DFT results

HSE06+D3 run on rhombohedral ZnAlSbSe in R3m finished: cell volume (hexagonal axes, 12 atoms) = 303.1 Å³